| Formula | Space group | Method | Result |
|---|---|---|---|
| lanthanum copper oxyselenide | P4/nmm | r2SCAN meta-GGA | shear modulus 33 GPa; Young's modulus 88 GPa |
| Y3Ir2In3 | P-62m | r2SCAN meta-GGA | shear modulus 39.0 GPa; Young's modulus 102 GPa; Poisson ratio 0.31; density 9.03 g/cm³; hydrostatic bulk modulus 91.0 GPa; universal anisotropy index 0.46 |
| PtCu2Zn | I-4m2 | r2SCAN meta-GGA | shear modulus 57.0 GPa; Young's modulus 155 GPa; Poisson ratio 0.36; density 12.4 g/cm³; hydrostatic bulk modulus 178 GPa; universal anisotropy index 0.97 |
| Mn2Sn3O8 | C2/m | r²SCAN+U | shear modulus 44 GPa; Young's modulus 119 GPa |